Computed values

Compound & Symmetry & Case & Method & Result \\
\hline
YSc$_{4}$ & #139 & - & r2SCAN+SOC & DOS within ~0.2 eV of E$_{F}$ 1.918 states/eV per atom \\
CaLa$_{2}$P & - & (11-20) film, about 8 Å thick (on the ordered crystal's own axes) & r2SCAN & DOS within ~0.2 eV of E$_{F}$ 1.174 states/eV per atom \\
La$_{2}$AlSi & #38 & - & r2SCAN & DOS within ~0.2 eV of E$_{F}$ 0.712 states/eV per atom \\
SrMgZn$_{5}$ & #119 & - & LDA & DOS within ~0.2 eV of E$_{F}$ 0.297 states/eV per atom \\
Fe$_{2}$Co$_{3}$Ni & #99 & - & r2SCAN & DOS within ~0.2 eV of E$_{F}$ 0.644 states/eV per atom; spin polarization around the Fermi energy -57.37 %; largest local spin magnetic moment μ$_{spin}$ 2.865 μ_B \\
TaNiCu2 & P4/mmm & on the lattice of TaNiAl2 & PBEsol & DOS within ~0.2 eV of E$_{F}$ 0.782 states/eV per atom; average band velocity magnitude at E$_{F}$ 3.445 10⁵ m/s; orientationally averaged unscreened plasma frequency 5.136 eV; ħω_p,ab 5.473 eV; bare c-axis plasma frequency ω$_{p}$,c 4.384 eV; directionally averaged resistivity–mean free path product 8.450 10⁻¹⁶ Ω m² \\
LiZr$_{3}$O$_{6}$ & #8 & - & r2SCAN & DOS within ~0.2 eV of E$_{F}$ 0.357 states/eV per atom \\
HfPdZn2 & P4/mmm & - & HISS & DOS within ~0.2 eV of E$_{F}$ 0.499 states/eV per atom; average band velocity magnitude at E$_{F}$ 6.038 10⁵ m/s \\